Simulation summary

r2SCAN with HSE06 band edges predicts that O vacancy in TlCd(NO2)3 [R3] (site 9b at 0.11 0.38 0.43, in equilibrium with the phases into which the crystal would decompose) has a formation energy with Fermi level in mid gap of 1.96 eV.
r2SCAN+DMFT at 600 K with a fixed double counting, paramagnetic predicts that Ta2NbFe4Al [P4/mmm] (double counting: fixed, bands: r2scan, kelvin: 600) has a paramagnet's gap by DMFT of 0.0 eV and a paramagnet's largest lasting local moment along one axis by DMFT of 0.50 μB.
DFT (r2SCAN) predicts that Ga8P7Sb [I-42m] has a volume of 21 Å³/atom.
r2SCAN+rVV10 predicts that PbO [P63mc] has an electron mass (in the ab plane) of 0.60 m_e and an electron mass (along c) of 0.47 m_e.
DFT (r2SCAN) gives HfTiFe2 [Fm-3m] a permittivity at 633 nm (ε1) of 19 and a permittivity at 633 nm (ε2) of 30.
DFT (r2SCAN) gives NbSeBr [R3m] an energy above hull of 4 meV/atom, a cohesive energy of 4.53 eV/atom and a density of 5.72 g/cm³.
r2SCAN+rVV10 gives Sn₄Te₃SeH₄I₄ [No. 160] (remark: doubtful: the gap is so narrow that the bands may be inverted) a hole mass (harmonic mean over directions) of 0.816 m_e.
r2SCAN with HSE06 band edges gives the point defect Cr_Sc in ScVO₂(SeO₃)₂ [No. 14] a transition level above valence band (+2/+1) of 0.11 eV, a transition level below conduction band (+2/+1) of 3.85 eV, a transition level above valence band (+1/0) of 0.94 eV, a transition level below conduction band (+1/0) of 3.02 eV and a transition level above valence band (0/-1) of 3.16 eV.
DFT (r2SCAN) predicts that SrBiVO5 [P-1] (at 300 K) has a lattice thermal conductivity (a) of 2.7 W/(m K), a lattice thermal conductivity (b) of 2.2 W/(m K) and a lattice thermal conductivity (c) of 2.7 W/(m K).
DFT (r2SCAN) predicts that MgPt₉Sn₂ [No. 123] (remark: metallic, and in good metals electrons carry most of the heat) has a bulk over shear modulus of 2.89, a longitudinal sound speed of 4.25 km/s, a transverse sound speed of 2.07 km/s, a mean sound speed of 2.33 km/s, a Debye temperature of 276 K and a minimum lattice thermal conductivity of 0.74 W/(m K).
DFT (r2SCAN) gives the 99Ru Mössbauer spectrum of RbRuO4 [I41/a] an isomer shift against Ru metal (Ru) of 0.77 mm/s, a quadrupole coupling (Ru) of -1.03 mm/s, a field gradient Vzz (Ru) of -13.3 ×10²¹ V/m² and a field gradient's asymmetry (Ru) of 0.00.
DFT (r2SCAN) gives Sc₂PdB₆ [No. 55] an electrons per atom (filled shells, Sc 3d) of 1.8, a band centre from the Fermi level (filled shells, Sc 3d) of -3.21 eV, an electrons per atom (filled shells, Pd 4d) of 8.8, a band centre from the Fermi level (filled shells, Pd 4d) of -4.96 eV, an electrons per atom (filled shells, B 2p) of 2.6 and a band centre from the Fermi level (filled shells, B 2p) of -4.66 eV.
DFT (r2SCAN) predicts that Ba₂CaCrN₄ [No. 59] has an electron density of states mass of 1.5 m_e, an effective density of conduction states at 300 K of 4.6e+19 per cm³, a distance to the next conduction band of 0.43 eV, a hole mass of 1.4 m_e, a hole density of states mass of 2.5 m_e and an effective density of valence states at 300 K of 9.8e+19 per cm³.
r2SCAN+rVV10 predicts that Nb₂PtTe₆ [No. 12] has a mean Bader basin volume (Pt) of 23.2 Å³, a mean Bader basin volume (Nb) of 15.0 Å³ and a mean Bader basin volume (Te) of 32.1 Å³.
DFT (r2SCAN) predicts that Sc₄PdC₂ [No. 63] has a formation energy of -0.6 eV/atom.
MACE-MPA-0 (machine-learned potential) gives TiMo₃Si₂C₆ [No. 156] (uniaxial strain ∥ [0001]: +1.5%) (remark: without LO-TO splitting) a highest zone-center phonon frequency of 651 cm-1.
r2SCAN+rVV10 predicts that the (11-20) surface of Hg4ZnSe5 [R3m] has a surface ionization energy of 5.6 eV.
hybrid DFT (HSE06) gives Ti on Al's site in RbAlSiO4 [Pna21] a transition level above valence band (+1/0) of 4.18 eV and a transition level below conduction band (+1/0) of 2.07 eV.
hybrid DFT (HSE06) gives Pb₂CdS₃ [No. 139] (under biaxial strain of +0.5% in the (110) plane) a theoretical smallest direct gap of 1.554 eV, an energy relative to the unstrained cell of 0.394 meV/atom and a mean in-plane stress, positive in tension of 0.513 GPa.
DFT (r2SCAN) predicts that NbNiB₂ [No. 62] has a formation energy of -0.7 eV/atom.
r2SCAN with HSE06's shift predicts that melt-quenched amorphous Si₀.₅₉B₀.₄₁O₁.₆₃₈N₀.₁₀₅ (remark: a learned potential made the glass) has a theoretical Tauc gap of 7.50 eV and a refractive index at 633 nm of 1.492.
r2SCAN + SOC gives hole-type charge carriers in Ca₅Nb₄O₁₅ [No. 164] a highest power factor over relaxation time (300 K) of 14 ×10¹⁰ W/(m K² s), a highest power factor over relaxation time (600 K) of 27 ×10¹⁰ W/(m K² s) and a highest power factor over relaxation time (900 K) of 32 ×10¹⁰ W/(m K² s).
DFT (r2SCAN) predicts that a substitutionally disordered alloy of Zr₅Pt₂.₂₅Sb₀.₇₅ [No. 193] has a volume of 21 Å³/atom.
DFT (r2SCAN) gives AuCuS [No. 63] (remark: doubtful: it includes the strain energy of another functional's geometry) a formation energy of -0.2 eV/atom.